strontium indium sulfide in Cccm
functional: r²SCAN+rVV10
bulk elastic modulus: 39 GPa

SrPd2In in Pmmn
functional: DFT-r2SCAN
bulk elastic modulus: 51 GPa

Ti6Sn2P in P-62m
functional: DFT-r2SCAN
bulk elastic modulus: 128 GPa

NbCoRuRh in Pmmm
functional: DFT-r2SCAN
bulk elastic modulus: 240 GPa

Cd2ZnSeTe2 in Cmc21
functional: Stillinger-Weber (force field)
bulk elastic modulus: 53 GPa

Pt3Bi2S2 in I213
functional: DFT-PBEsol
bulk elastic modulus: 82 GPa

Mn3Pd7 in C2/m
functional: DFT-r2SCAN
bulk elastic modulus: 157 GPa

LaAg2Bi2 in Cmcm
functional: r²SCAN+rVV10
bulk elastic modulus: 65 GPa

MgSiTeO6 in P-31c
functional: DFT-r2SCAN
bulk elastic modulus: 149 GPa

aluminum niobate in Cmmm
functional: MACE-MPA-0+D3(BJ) (machine-learned potential)
bulk elastic modulus: 210 GPa

Ba2IrZnN in P4/mmm
functional: r²SCAN+rVV10
bulk elastic modulus: 67 GPa

Ti2SnSe6 in P-31m
functional: r²SCAN+D3(BJ)
bulk elastic modulus: 36 GPa

Ba3As2P in P-62m
functional: DFT-PBEsol
bulk elastic modulus: 39 GPa

HfNb2Te2 in I4/mmm
functional: r²SCAN+rVV10
bulk elastic modulus: 64 GPa

Hf6C2N3 in P-31m
functional: DFT-r2SCAN
bulk elastic modulus: 227 GPa

Mg3Cr2O8 in C2221
functional: r²SCAN+U
bulk elastic modulus: 120 GPa

CmZnPO in R-3m
functional: DFT-r2SCAN
bulk elastic modulus: 102 GPa

Ni6SnTe2 in I4mm
functional: DFT-r2SCAN
bulk elastic modulus: 120 GPa

CuAuGe in P4/nmm
functional: DFT-r2SCAN
bulk elastic modulus: 113 GPa

Ga3AlPBi3 in Amm2
functional: PET-OMat-S (machine-learned potential)
bulk elastic modulus: 40 GPa

Ti3ON3 in I-43m
functional: DFT-r2SCAN
bulk elastic modulus: 176 GPa